Calculated properties

When CoSi2 (Cmce, no. 64) is calculated with r²SCAN+SOC, the N(E) within ~0.4 eV of EF is 0.275 states/eV per atom.
We ran MVS on NbReS4 (P-1) and found that its N(E) within ~0.4 eV of EF is 0.276 states/eV per atom.
We ran DFT-PBEsol on Sn_{Al} in Al3Pt2Y (P-3m1, no. 164) (1 out of 27) and found that its N(E) within ~0.4 eV of EF is 0.373 states/eV per atom.
When Au3La2 (I4/mmm, no. 139) is calculated with DFT-r2SCAN, the N(E) within ~0.4 eV of EF is 0.593 states/eV per atom.
When V_{W}^{×} in Cr4WHf (F-43m, no. 216) (24 atoms per supercell) is calculated with MS0, the N(E) within ~0.4 eV of EF is 0.831 states/eV per atom.
We ran DFT-PBEsol on V_{Ti}^{×} in Ta5Ti2 (I4/mmm, no. 139) (35 atoms per supercell) and found that its N(E) within ~0.4 eV of EF is 1.267 states/eV per atom.
When neutral antisite vanadium on the Ag sublattice in AgPdV2S4 (P-3m1, no. 164) (32 atoms per supercell) is calculated with v2-sregTM, the N(E) within ~0.4 eV of EF is 0.509 states/eV per atom, the spin polarisation in the vicinity of the Fermi level is 14.33 %, the total magnetization of the cell is 3.43 Bohr magnetons and the largest atomic spin magnetic moment is 2.743 Bohr magnetons.
When Hf substituting for Zr in ZrCuAl (Imma) (8.33% Hf) is calculated with DFT-r2SCAN, the N(E) within ~0.4 eV of EF is 0.904 states/eV per atom.